First-principles data

InBr (space group Cmcm) by PET-OMat-S (machine-learned potential) → unit cell volume (8 atoms) 272.8 Å³
MgCuSn (space group F-43m) by r2SCAN → unit cell volume (12 atoms) 235.8 Å³